When Y2InGe2 [P4/mbm, #127] is calculated with r²SCAN, the average atomic basin volume of yttrium from Bader analysis is 16.8 Å3, the average atomic basin volume of indium from Bader analysis is 27.9 Å3 and the average atomic basin volume of germanium from Bader analysis is 26.3 Å3.
We ran r2SCAN+rVV10 on the hexagonal Co(0001)/rock-salt MgO(100) interface (remark: this method failed a lab check: work of separation) and found that its interfacial work of separation is 0.907 J/m^2.
When Y3CrPt12 [P4/mmm, #123] is calculated with r²SCAN, the density of states at the Fermi level with spin-orbit coupling is 0.85 per eV per atom and the cohesion energy calculated with SO coupling is 5.66 eV per atom.
We ran PBEsol on ordered In0.25Al0.75Sb [I-42m, #121] (under biaxial strain of -2% in the (100) plane) (remark: doubtful) and found that its average high-frequency dielectric constant is 12.87 and its direction-averaged n(0) is 3.587.
When SrIrZn2 [R3m, #160] ((0001) biaxial strain, ε_∥ = -4.5%, ε_⊥ = 0) is calculated with r²SCAN, the wavenumber of the lowest-lying optical phonon at the Brillouin zone centre (negative if imaginary) is 45.62 cm⁻¹.
When Mg2TiRh3 [P4/mmm] is calculated with r²SCAN, the density of states at the Fermi level is 0.33 per eV per atom.
We ran r²SCAN on TiTaNbW [F-43m, #216] and found that its relative change in magnetic moment per unit volumetric strain, (dM/M)/(dV/V) is 2.83 and its modulus of hydrostatic compression is 193 GPa.
When InCr5S8 [C2/m, #12] is calculated with r²SCAN, the magnetization M is 0.00 μB per atom.
When LuAl [Pm-3m, #221] is calculated with PBEsol, the volume is 20.9 Å3/atom.
We ran r²SCAN on K4SnSb2F14 [P-1, #2] and found that its C11 is 52.7 GPa, its C12 is 19.0 GPa, its C13 is 19.6 GPa, its C22 is 45.8 GPa, its C23 is 17.5 GPa and its C33 is 42.7 GPa.
We ran r²SCAN on Ce3Os [Pnma, #62] and found that its ΔE_f is -0.14 eV per atom.
We ran PET-OMAD-S (machine-learned potential) on Ta5Mo [Cmmm, #65] and found that its volume is 17.2 Å3/atom.
When ordered In1.5Al0.5O3 [R-3, #148] is calculated with r²SCAN, the ΔE_hull is 25 meV atom⁻¹, the crystal binding energy relative to isolated atoms is 4.97 eV per atom and the theoretical density is 6.56 g/cc.
When RhCo2Ni8 [C2/m, #12] ((010) biaxial strain, ε_∥ = -2.4%, ε_⊥ = 0) is calculated with PBEsol, the density of states within about 0.4 eV of the Fermi energy is 1.304 states/eV per atom, the spin polarization ratio near the Fermi energy is -48.34 %, the maximum local spin moment is 1.681 μB and the half-trace of the in-plane stress tensor (compression negative) is -14.17 GPa.
When LaIr2O6 [P-31m, #162] is calculated with r²SCAN, the bulk elastic modulus is 151 GPa.
When half-Heusler NbIrSn is calculated with r²SCAN (remark: signs depend on the cell's orientation), the second-order nonlinear coefficient d14 is 144 pm/V.